Bi3AsS3Te3 (Pm) by rev-vdW-DF2 → calculated minimum direct band gap 0.379 eV
YBO3 (P-1) by r2SCAN shifted to the HSE06 gap → long-wavelength index of refraction 1.79, high-frequency dielectric constant 3.20, n at 589 nm 1.81, birefringence Δn at long wavelengths 0.098, optical birefringence at 589 nm 0.102, Abbe no. 61
MnPt2 (Cmcm) by r2SCAN → Fermi-level DOS projected onto Mn 3d orbitals (per eV per Mn atom) 0.22, Fermi-level DOS projected onto Pt 5d orbitals (per eV per Pt atom) 0.65
Ca3Al2As4 (C2/c) by r2SCAN → electron effective mass for density of states calculations 1.5 mₑ, electron effective density of states (Nc) at 300 K 4.6e+19 per cm³, energy distance from the lowest conduction band to the next 0.06 eV, hole effective mass mh* 0.35 mₑ, hole density-of-states effective mass 0.41 mₑ, effective valence band density of states (300 K) 6.7e+18 per cm³
In6MoO12 (R-3) by HSE06 → calculated band gap Eg 3.7 eV
beta-CrPO4 by r2SCAN+U → B/G 1.50, longitudinal acoustic velocity 8.00 km s⁻¹, speed of sound (transverse waves) 4.75 km s⁻¹, average speed of sound 5.26 km s⁻¹, Debye temperature TD 720 K, theoretical minimum κL 2.1 W/mK
Rb3Mg2US6 (C2/m) by r2SCAN+rVV10 → energy above the hull (EAH) 7 meV per atom, cohesive energy (E_coh) 4.18 eV/atom, ρ 4.09 g/cm3, ΔEf with SOC -1.637 eV/atom
beta-Sn by r2SCAN → linear thermal expansion coefficient αa at 300 K 11.5 ppm/K, αb (300 K) 11.5 ppm/K, linear thermal expansion coefficient along the c axis at 300 K 41.0 ppm/K; vs experiment: linear thermal expansion coefficient 15.8 10⁻⁶/K (β, single crystal, in the basal plane, 273 K), linear thermal expansion coefficient 30.5 10⁻⁶/K (β, single crystal, along c, 293 K)
HfFeCoB2 (I-4m2) by r2SCAN → Curie–Weiss temperature 190 K
MgZnHgO3 (P2/m), ε_[001] = -2%, uniaxial by r2SCAN → total (electronic + ionic) dielectric constant 13
CaCrO(PO4) (C2/c) by r2SCAN+U → RMS atomic displacement (Ca, a axis, 298 K) 0.105 Å, root mean square displacement (RMSD) of Ca along the crystallographic b axis at 298 K 0.067 Å, rms displacement of Ca along c at 298 K 0.151 Å, RMS atomic displacement (Cr, a axis, 298 K) 0.062 Å, root mean square displacement (RMSD) of Cr along the crystallographic b axis at 298 K 0.062 Å, rms displacement of Cr along c at 298 K 0.057 Å
Ag3AuIn2 (Cmmm) by r2SCAN → absorption cross section per unit volume of a small sphere in water from 400 to 700 nm 14 μm²/μm³, absorption cross section per unit volume of a small sphere in water from 700 to 1350 nm 2.0 μm²/μm³
CaLa2PdO6 (P21/c), electrons by HSE06 + spin-orbit coupling → absolute Seebeck coefficient S(T = 600 K) at doping level N = 1e+18 cm⁻³ -783 μV K⁻¹, absolute Seebeck coefficient S(T = 600 K) at doping level N = 1e+19 cm⁻³ -585 μV K⁻¹, absolute Seebeck coefficient S(T = 600 K) at doping level N = 1e+20 cm⁻³ -387 μV K⁻¹, absolute Seebeck coefficient S(T = 600 K) at doping level N = 1e+21 cm⁻³ -197 μV K⁻¹
Ba2ZrSnO6 (Fm-3m), 300 K by r2SCAN → median mean free path of heat-carrying phonons 14 nm, thermal-conductivity-weighted median phonon group velocity 3.3 km s⁻¹, median lifetime of heat-carrying phonons 6.1 ps
ZnO (P63mc), V on Zn's site, site 2b at 1/3 2/3 0.83, in the growth that favours it most by r2SCAN with HSE06 band edges (remark: further charges may be stable) → charge-state +2 formation energy (EF at the VB maximum) -3.29 eV, charge-state +1 formation energy (EF at the VB maximum) -1.71 eV
HfZr2Ir2CuAl3 (Amm2) by r2SCAN → R at λ = 450 nm 54 %, R at λ = 550 nm 54 %, R at λ = 633 nm 57 %, R at λ = 650 nm 58 %
CaCoC (P4/nmm) by PBEsol → ΔEf -0.2 eV/atom
Pnma SrHfO3(010) on Pm-3m SrTiO3(100) by r2SCAN+rVV10 with HSE06 band edges → hole barrier from SrHfO3 into SrTiO3 -0.417 eV, electron barrier from SrTiO3 into SrHfO3 1.99 eV
Ta2O5 (C2/m), +2% biaxial strain in the (100) plane, other dimensions held by r2SCAN → E_strained − E_unstrained 8.894 meV per atom, half-trace of the in-plane stress tensor (compression negative) 3.951 GPa
C10H10AuN2O2S8 (P21/c) by r2SCAN+rVV10 → absorption cross section per unit volume of a small sphere in water from 400 to 700 nm 7.1 μm²/μm³, absorption cross section per unit volume of a small sphere in water from 700 to 1350 nm 1.5 μm²/μm³
RbKO (R-3m) by TPSS → calculated minimum direct band gap 2.102 eV
ordered MnAlSi0.25Ge0.75 (I4mm) by SevenNet-l3i5 (machine-learned potential) → arithmetic mean of the Voigt and Reuss shear moduli 45.07 GPa, isotropic Young's modulus in the Voigt–Reuss–Hill (VRH) scheme 122.2 GPa, maximum phonon frequency at Γ (simulation cell) 384.6 cm^-1, ΔE_mix vs. P4/nmm MnAlGe and P4/nmm MnAlSi 2.089 meV per atom, Poisson's ratio (Voigt–Reuss–Hill average) 0.356, longitudinal sound velocity vl (polycrystalline) 6.104 km s⁻¹
beta-Y2Si2O7 (C2/m) by an estimate of Ce³⁺'s light (r2SCAN+U ΔSCF and a learned potential's force constants) → estimated Ce³⁺ Stokes shift 0.20 eV, estimated PL linewidth of each Ce(III) doublet component at T = 300 K 189 meV
maricite-type AgMgVO4, vanadium monovacancy (v_V), chemical potential limit: equilibrium with host decomposition phases by r2SCAN with HSE06 band edges (remark: further charges may be stable) → defect formation energy at mid-gap 3.68 eV